Q: What does r²SCAN give for La5Si3 (space group I4/mcm)?
A: The La 5d projected DOS at the Fermi level (states/eV per La atom) is 0.97, the La 4f projected DOS at the Fermi level (states/eV per La atom) is 0.092 and the Si 3p projected DOS at the Fermi level (states/eV per Si atom) is 0.17.

Q: What does r²SCAN+SOC give for CdCrO4 (space group C2/m)?
A: The r2SCAN+SOC band gap is 2.68 eV.

Q: What does GGA-PBEsol give for Sr3Ga3Ge2TaO14 (space group P321)?
A: The mean atomic volume is 13.5 A^3/atom.

Task: estimate the GGA-PBEsol result for Cs2SeSO5 (space group P1).
Answer: GH 5.02 GPa, Young's modulus (Voigt–Reuss–Hill average) 13.44 GPa, max. Γ phonon freq. (computed cell) 1078 cm-1, ν (Hill average) 0.339, aggregate compressional wave velocity VP 2.412 km s⁻¹ and transverse wave speed cT in a polycrystalline solid 1.189 km s⁻¹

Q: What does r²SCAN+rVV10 give for SrCa2P (space group R-3m)?
A: The EFG tensor eigenvalue Vzz for P is 2.90 ×10²¹ V/m² and the phosphorus electric field gradient (EFG) asymmetry parameter is 0.00.

Q: What does r²SCAN+rVV10 give for F-43m SiC(110) on P4/mmm TlAlF4(001)?
A: The work of separation is 0.254 J/m2, the shortest distance across the interface is 2.67 Å and the interface dipole barrier is 0.443 eV.

Task: estimate the r²SCAN result for Li3YBi2 (space group P-3m1).
Answer: wavelength of the dip in reflectivity 500 nm and minimum reflectance of the dip 40 %

Q: What does r²SCAN give for Ti2PdN (space group R3m)?
A: The Ti 3d projected DOS at the Fermi level (states/eV per Ti atom) is 1.04, the Pd 4d projected DOS at the Fermi level (states/eV per Pd atom) is 0.28 and the N 2p projected DOS at the Fermi level (states/eV per N atom) is 0.083.

Q: What does r²SCAN give for La12Si6Bi (space group Im-3)?
A: The mean combined spin moment of each La atom and the polarization it induces is 0.23 μ_B and the mean combined spin moment of each Bi atom and the polarization it induces is 0.04 μ_B.

Q: What does r²SCAN give for TiNbSn2 (space group P2/m)?
A: The mass density is 7.83 g/cc, the formation energy ΔEcp relative to the most competing phases is 74 meV atom⁻¹, the crystal binding energy relative to isolated atoms is 4.60 eV/atom and the DOS(EF) is 0.64 per eV per atom.

Q: What does r²SCAN give for Fe3GaC (space group R-3m)?
A: The color coordinate L* is 71, the CIELAB a* is 0.00, the CIELAB b* is 0.00 and the C*ab is 0.00.

Q: What does r²SCAN give for LiRhS2 (space group P-3m1) (for T = 600 K)?
A: The median vg of heat-carrying phonons along the direction of lowest κ is 1.6 km s⁻¹ and the τ_median of heat carriers along the axis of smallest κ is 3.2 ps.

Q: What does r²SCAN give for La6Mg5Ga (space group Cmmm)?
A: The average La Bader charge is 0.74 e, the average Mg Bader charge is -0.55 e and the average Ga Bader charge is -1.72 e.

Task: estimate the r²SCAN result for TaIr2 (space group Cmmm).
Answer: color coordinate L* 80, CIELAB a* 0.00, CIELAB b* -1 and C*ab 1

Q: What does GGA-PBEsol give for the (110) surface of PtPd8As2 (space group C2/m) (3.8 Å film)?
A: The vacuum work function is 4.76 eV.

Q: What does HSE06+SOC give for RhSi3P3 (space group P2_1)?
A: The Seebeck coefficient at zero doping and 900 K with 1/τ(E) ∝ DOS(E) is -2 uV/K.

Task: estimate the HSE result for the (110) surface of Sc3ZnAl2 (space group P4/mmm) (4.6 Å film) (remark: doubtful: it includes the strain energy of another functional's geometry).
Answer: γ_surf 1.37 J/m2

Task: estimate the r²SCAN result for Y2CuTiS5 (space group Cmc21).
Answer: spontaneous polarisation 27.1 μC/cm2, switching energy barrier ΔE (upper limit) 99.5 meV atom⁻¹, potential-well depth of the polar phase (upper limit) 99.5 meV atom⁻¹, upper limit of the intrinsic coercive field 77.8 MV/cm and excess energy of the non-polar reference phase over the polar crystal 99.5 meV atom⁻¹

Task: estimate the r²SCAN+rVV10 result for ZnHPO4·H2O (space group P-1).
Answer: m* of holes at 17° from the a-axis 4.1 m_0 and mh* at 17° from [1−10] 11 m_0

Q: What does r²SCAN give for CaTaB4 (space group P6/mmm)?
A: The EFG tensor eigenvalue Vzz for Ca is -2.35 ×10²¹ V/m², the calcium electric field gradient (EFG) asymmetry parameter is 0.00, the magnitude of the Ca quadrupole coupling constant is 2.32 MHz, the highest nuclear quadrupole resonance frequency of calcium is 0.497 MHz, the EFG tensor eigenvalue Vzz for Ta is 4.79 ×10²¹ V/m² and the tantalum electric field gradient (EFG) asymmetry parameter is 0.00.

Task: estimate the r²SCAN with HSE06 band edges result for S on N's site in RbC4N5 (space group P21/c) (site 4e at 0.12 0.63 0.91) (remark: further charges may be stable).
Answer: number of unpaired electrons in the +1 charge state 0.00 and number of unpaired electrons in the 0 charge state 1

Q: What does r²SCAN give for ZrTa2B6 (space group P6/mmm)?
A: The average Bader volume per Zr atom is 11.0 Å^3, the average Bader volume per Ta atom is 11.8 Å^3 and the average Bader volume per B atom is 8.4 Å^3.

Task: estimate the r²SCAN+U result for Cu2GaCrO4 (space group P-3m1).
Answer: u_rms of Cu along c at 298 K 0.058 Å, 298 K rms displacement ⟨u_⊥c²⟩^(1/2) of copper atoms 0.113 Å, u_rms of Ga along c at 298 K 0.071 Å, 298 K rms displacement ⟨u_⊥c²⟩^(1/2) of gallium atoms 0.058 Å, u_rms of Cr along c at 298 K 0.061 Å and 298 K rms displacement ⟨u_⊥c²⟩^(1/2) of chromium atoms 0.058 Å

Q: What does r²SCAN give for SmScO3 (space group Pnma)?
A: The lattice vibrational free energy at 50 K is 61 meV atom⁻¹, the lattice vibrational free energy at 100 K is 59 meV atom⁻¹, the lattice vibrational free energy at 200 K is 50 meV atom⁻¹, the lattice vibrational free energy at 298 K is 33 meV atom⁻¹, the lattice vibrational free energy at 600 K is -57 meV atom⁻¹ and the lattice vibrational free energy at 1000 K is -233 meV atom⁻¹.

Task: estimate the LDA result for Mg substituting for Sc in Sc2Mn3Al (space group R-3m) (1 in 8) (remark: doubtful: it includes the strain energy of another functional's geometry).
Answer: substitution energy E_sub 0.95 eV

Q: What does r²SCAN+rVV10 give for Na(NH3)2Br (space group C2/c)?
A: The average Bader volume per Na atom is 9.8 Å^3, the average Bader volume per N atom is 19.5 Å^3, the average Bader volume per H atom is 4.3 Å^3 and the average Bader volume per Br atom is 44.7 Å^3.

Task: estimate the r²SCAN result for CaScIn2 (space group P4/mmm).
Answer: 11 component of the elastic stiffness tensor in Voigt notation 62.9 GPa, 12 component of the elastic stiffness tensor in Voigt notation 45.9 GPa, 13 component of the elastic stiffness tensor in Voigt notation 46.5 GPa, 33 component of the elastic stiffness tensor in Voigt notation 64.1 GPa, 44 component of the elastic stiffness tensor in Voigt notation 48.0 GPa and 66 component of the elastic stiffness tensor in Voigt notation 51.7 GPa

Task: estimate the r²SCAN result for HfFeRhAl (space group F-43m) (remark: without LO-TO splitting).
Answer: ω_max(Γ) 294 cm-1

Task: estimate the r²SCAN+SOC result for Cu2HgSnTe4 (space group I-42m) (remark: The undoped crystal's own electrons and holes change the coefficient by 10 μV/K or more up to 10²⁰ per cm³ at 300 K, up to 10²⁰ at 600 K and up to 10²⁰ at 900 K, and the second set's often at heavier doping and lower temperature too. Those values, of which some even have their sign reversed, hang on the overlap, and on giving electrons and holes the same relaxation time. r2SCAN can close a real gap. HSE06 gives these bands a gap of 0.19 eV).
Answer: electrical conductivity per relaxation time σ/τ of the undoped material at 300 K 8.3 ×10¹⁸ per Ω m s, electrical conductivity per relaxation time σ/τ of the undoped material at 600 K 10 ×10¹⁸ per Ω m s and electrical conductivity per relaxation time σ/τ of the undoped material at 900 K 13 ×10¹⁸ per Ω m s

Task: estimate the r²SCAN+rVV10 result for C13H21NaO4 (space group P1).
Answer: B0 12 GPa

Q: What does r²SCAN+rVV10 give for KAcPo2 (space group R-3m)?
A: The energy above hull (E_hull) is 0.0 meV atom⁻¹, the crystal binding energy relative to isolated atoms is 3.91 eV/atom, the mass density is 6.58 g/cc and the ΔEf with SOC is -1.405 eV/atom.

Task: estimate the r²SCAN with HSE06 band edges result for F on O's site in Sr2CaO3 (space group P-3m1) (site 2d at 1/3 2/3 0.85, in the growth that favours it most).
Answer: formation energy (charge +1, Fermi level at VBM) -3.50 eV and formation energy (charge 0, Fermi level at VBM) 1.34 eV